Calculated properties

compound	symmetry	theory	result
TlBiSBr2	P21/m	rev-vdW-DF2	unit cell volume 321.5 Å³; number of atoms in the cell 10
Sc2BN3	C2/m	DFT-PBE	unit cell volume (24 atoms) 255.7 Å³; volume per atom 10.65 Å³
scandium niobate	P-4m2	MACE-MPA-0 (machine-learned potential)	volume of the conventional unit cell (Z = 1) 65.29 Å³; volume per atom 10.88 Å³
CoSi	Fm-3m	DFT-PBE	cell volume 102.2 Å³; number of formula units Z 4
YBi2SbS6	Cm	PET-OMat-S+D3(BJ) (machine-learned potential)	cell volume V (Z = 2) 498.6 Å³
CoPt4Cu3	P1	DFT-r2SCAN	unit cell volume 107.4 Å³; number of formula units Z 1
NaLu3CO3	Pm-3m	DFT-r2SCAN	unit cell volume (8 atoms) 104.2 Å³; volume per atom 13.03 Å³
AgInSTe	I212121	SevenNet-0 (machine-learned potential)	conventional cell volume 481.3 Å³; number of formula units Z 4